monoclinic In3NaK2Cl6 (C2/m, monoclinic); r²SCAN+rVV10; electron effective mass m*: 0.94 mₑ
tetragonal Zn2MgCuSe4 (I-42m, tetragonal); r2SCAN (remark: without LO-TO splitting); ω_max(Γ): 281 1/cm
YTe2 (P4/nmm); r²SCAN+SOC (remark: The undoped crystal's own electrons and holes change the coefficient by 10 μV/K or more up to 10²⁰ per cm³ at 300 K, up to 10²¹ at 600 K and up to 10²¹ at 900 K, and the second set's often at heavier doping and lower temperature too. Those values hang on the overlap, and on giving electrons and holes the same relaxation time. r2SCAN can close a real gap); intrinsic S_aa(300 K): 1 μV K⁻¹; intrinsic S_aa(900 K): 2 μV K⁻¹
hexagonal CuAgY2O4 (P-6m2, hexagonal), electrons as charge carriers; r²SCAN+SOC; S (300 K, doping 1e+18 cm⁻³): -488 μV K⁻¹; S (300 K, doping 1e+19 cm⁻³): -292 μV K⁻¹; S (300 K, doping 1e+20 cm⁻³): -120 μV K⁻¹; S (300 K, doping 1e+21 cm⁻³): -7 μV K⁻¹
MgPuI4 (P2/m); HSE06; calculated band gap: 0.4 eV
1T-NbSe2, Y atom occupying a Nb lattice site (YNb), 1 out of 9; HSE06 (remark: doubtful: it includes the strain energy of another functional's geometry); energy of substitution: -1.4 eV
RbBaB3O6 (P6322); r2SCAN; density ρ: 3.74 g/cm3; cohesive energy E_c: 6.19 eV atom⁻¹
rhombohedral ZnPt3CaSr (R3m, rhombohedral), uniaxial [1-100] strain of +1.5%; MACE-MPA-0 (machine-learned potential); wavenumber of the lowest-lying optical phonon at the Brillouin zone centre (negative if imaginary): 71.26 1/cm
orthorhombic RhV2Nb (Ama2, orthorhombic); r2SCAN; ⟨q_Bader⟩(Nb): 0.58 e; ⟨q_Bader⟩(V): 0.68 e; ⟨q_Bader⟩(Rh): -1.94 e
tetragonal Ga2MgY (P4/mmm, tetragonal); r2SCAN; cell volume per atom: 20 Å^3/atom
crystalline Zr3TiC4 on amorphous ZrO2; r²SCAN with HSE06 band edges (remark: a learned potential made the glass; doubtful); p-type Schottky barrier: 3.36 eV
rhombohedral Bi3Se4 (R-3m, rhombohedral), -3% equibiaxial strain in (0001); mBEEF; D(E) averaged from about 0.2 eV below to about 0.2 eV above E_F: 0.462 states/eV per atom
TaP(103) (I41md) on top of NaInSe2(10-14) (R-3m); r²SCAN+rVV10 (remark: this method failed a lab check: work of separation); work of separation W_sep: 0.65 J/m²
orthorhombic CrCaSi2O6 (Pbca, orthorhombic); r²SCAN+U; V_zz at the Ca nucleus: 2.47 ×10²¹ V/m²; EFG asymmetry parameter η at the Ca site: 0.45; magnitude of the Ca quadrupole coupling constant: 2.44 MHz; highest ν_NQR(Ca): 0.512 MHz; V_zz at the Cr nucleus: 3.80 ×10²¹ V/m²; EFG asymmetry parameter η at the Cr site: 0.11
monoclinic Mg2Sr4Ba3 (C2/m, monoclinic); r2SCAN; shear elastic modulus: 7.4 GPa; E: 18.5 GPa; Poisson ratio (ν): 0.25; density ρ: 2.93 g/cm3; B: 12.2 GPa; universal anisotropy index (5G_V/G_R + K_V/K_R − 6): 0.96
Ag2MgSiSe4 (I-42m); r²SCAN+rVV10; density of states effective mass for electrons: 0.17 mₑ; 300 K effective density of conduction-band states N_C: 1.8e+18 cm^-3; gap to the next-higher conduction band: 1.43 eV; hole mass: 1.1 mₑ; hole density-of-states effective mass: 2.8 mₑ; effective density of states in the valence band at 300 K: 1.2e+20 cm^-3